Computed values

Calculations on rhombohedral tricalcium dinitride (R32) with r2SCAN yield a heat of formation of -0.7 eV/atom. Experiment gives Ca3N2 (Ia-3) a formation enthalpy of -439.3 kJ/mol, or -0.9106 eV/atom (single crystal, 298 K).

Calculations on tetragonal Al3Pd12Hf (P4/mmm) with r2SCAN yield an imaginary dielectric function ε2 (interband only) at 0.5 eV of 55, an imaginary dielectric function ε2 (interband only) at 0.75 eV of 39, an imaginary dielectric function ε2 (interband only) at 1 eV of 25, an imaginary dielectric function ε2 (interband only) at 1.25 eV of 22, an imaginary dielectric function ε2 (interband only) at 1.5 eV of 22 and an imaginary dielectric function ε2 (interband only) at 2 eV of 35.

Calculations on Pmmn Cu3Sn(100) on I41/amd TiO2(101) with r²SCAN+rVV10 yield a closest atomic contact across the interface of 2.03 Å and an interface dipole of -0.399 eV.

Calculations on rhombohedral SnHgCl2 (R-3m) with r²SCAN+rVV10 shifted to the HSE06 gap yield a RI (long-wavelength limit) of 2.24, a high-frequency dielectric constant of 5.02, a refractive index at 589 nm of 2.42, a Δn(λ → ∞) of 0.069, a Δn at 589 nm of 0.084 and an optical absorption edge at 1 μm⁻¹ (direct transitions only) of 2.59 eV.